{"compound": "La₂NiO₄", "space_group": "#139", "system": "(001) surface, outermost layer O, subsurface La", "method": "r2SCAN+U", "O surface-atom displacement along the outward normal, referenced to the slab center [angstrom]": -0.05}
{"compound": "Chevrel-phase Mo₃Se₄", "system": "(01-12) surface, outermost layer Se, subsurface Se and Mo", "method": "r2SCAN", "Se surface-atom displacement along the outward normal, referenced to the slab center [angstrom]": 0.03}
{"compound": "Y₂Cu(SO₄)₂(TeO₃)₂", "space_group": "#2", "system": "(011) surface, outermost layer a half layer of O, subsurface a half layer of S₂O₂, O, a half layer of O and Y", "method": "r2SCAN", "O surface-atom displacement along the outward normal, referenced to the slab center [angstrom]": -0.09}
{"compound": "Zn₂Ni₃O₈", "space_group": "#12", "system": "(100) surface, outermost layer Zn, subsurface 4 O", "method": "r2SCAN+U", "Zn surface-atom displacement along the outward normal, referenced to the slab center [angstrom]": -0.76}
{"compound": "YPSe₃S", "space_group": "#2", "system": "(011) surface, outermost layer Se (out of YSe), subsurface Se, P, Y (out of YSe) and S", "method": "r2SCAN+rVV10", "Se surface-atom displacement along the outward normal, referenced to the slab center [angstrom]": -0.63}
{"compound": "Al₄GeO₈", "space_group": "#12", "system": "(20-1) surface, outermost layer O, subsurface Al", "method": "r2SCAN", "O surface-atom displacement along the outward normal, referenced to the slab center [angstrom]": 0.01}
{"compound": "U2Co2Al", "space_group": "P4/mbm", "system": "(110) surface, ending in half a plane of U2Co2 over Co", "method": "r2SCAN", "U surface-atom displacement along the outward normal, referenced to the slab center [angstrom]": -0.27, "Co surface-atom displacement along the outward normal, referenced to the slab center [angstrom]": -0.08}
{"compound": "potassium tetrachloropalladate(II)", "space_group": "#123", "system": "(100) surface, outermost layer a half layer of K, subsurface 2 Cl", "method": "r2SCAN+rVV10", "K surface-atom displacement along the outward normal, referenced to the slab center [angstrom]": -0.44}
{"compound": "Ca4InGe4", "space_group": "C2/c", "system": "(001) surface, ending in half a plane of In over Ca", "method": "r2SCAN", "In surface-atom displacement along the outward normal, referenced to the slab center [angstrom]": -0.12}
{"compound": "Ca₂ZnAsN", "space_group": "#11", "system": "(10-1) surface, outermost layer As, subsurface CaZn", "method": "r2SCAN", "As surface-atom displacement along the outward normal, referenced to the slab center [angstrom]": -0.26}
{"compound": "LaRhSn", "space_group": "P-62m", "system": "(10-10) surface, ending in La over Rh", "method": "r2SCAN", "La surface-atom displacement along the outward normal, referenced to the slab center [angstrom]": -0.21}
{"compound": "TmIr₃B₂", "space_group": "#191", "system": "(0001) surface, outermost layer a half layer of TmB₂, subsurface 3 Ir", "method": "r2SCAN", "Tm surface-atom displacement along the outward normal, referenced to the slab center [angstrom]": -0.10, "B surface-atom displacement along the outward normal, referenced to the slab center [angstrom]": -0.29}
{"compound": "boron sulfide", "space_group": "#14", "system": "(102) surface, outermost layer B₂S₃, subsurface B₂S₃", "method": "r2SCAN+rVV10", "S surface-atom displacement along the outward normal, referenced to the slab center [angstrom]": 0.03, "B surface-atom displacement along the outward normal, referenced to the slab center [angstrom]": 0.02}
{"compound": "ScNi₂Al", "space_group": "#225", "system": "(100) surface, outermost layer a half layer of Ni, subsurface ScAl", "method": "r2SCAN", "Ni surface-atom displacement along the outward normal, referenced to the slab center [angstrom]": -0.27}
{"compound": "RbLiBr₂", "space_group": "#63", "system": "(130) surface, outermost layer Li, subsurface Rb", "method": "r2SCAN+rVV10", "Li surface-atom displacement along the outward normal, referenced to the slab center [angstrom]": -0.57}
{"compound": "SrPdO₃", "space_group": "#20", "system": "(010) surface, outermost layer a half layer of Sr₂O₂, subsurface 2 O", "method": "r2SCAN", "Sr surface-atom displacement along the outward normal, referenced to the slab center [angstrom]": -0.36, "O surface-atom displacement along the outward normal, referenced to the slab center [angstrom]": -0.29}
{"compound": "Ag₂NiO₂", "space_group": "#12", "system": "(110) surface, outermost layer O, subsurface Ag", "method": "r2SCAN", "O surface-atom displacement along the outward normal, referenced to the slab center [angstrom]": -0.05}
{"compound": "La₄IrO₇", "space_group": "#12", "system": "(20-1) surface, outermost layer O, subsurface La", "method": "r2SCAN", "O surface-atom displacement along the outward normal, referenced to the slab center [angstrom]": -0.10}
{"compound": "monoclinic wolframite-type CuWO4", "space_group": "P2/c", "system": "(110) surface, ending in O over O", "method": "r2SCAN", "O surface-atom displacement along the outward normal, referenced to the slab center [angstrom]": -0.05}
{"compound": "delafossite YCuO2", "space_group": "R-3m", "system": "(01-15) surface, ending in half a plane of Cu over YO2", "method": "r2SCAN", "Cu surface-atom displacement along the outward normal, referenced to the slab center [angstrom]": -1.02}
{"compound": "Ca₅Nb₄O₁₅", "space_group": "#164", "system": "(0001) surface, outermost layer Ca, subsurface 3 O", "method": "r2SCAN", "Ca surface-atom displacement along the outward normal, referenced to the slab center [angstrom]": -0.66}
{"compound": "LaPt", "space_group": "#63", "system": "(110) surface, outermost layer La, subsurface Pt", "method": "r2SCAN", "La surface-atom displacement along the outward normal, referenced to the slab center [angstrom]": -0.17}
{"compound": "ZnCoF6", "space_group": "R-3", "system": "(01-12) surface, ending in F over 2 F", "method": "r2SCAN+U", "F surface-atom displacement along the outward normal, referenced to the slab center [angstrom]": 0.07}
{"compound": "tetragonal TiRh", "system": "(001) surface, outermost layer a half layer of Rh, subsurface Ti", "method": "r2SCAN", "Rh surface-atom displacement along the outward normal, referenced to the slab center [angstrom]": -0.32}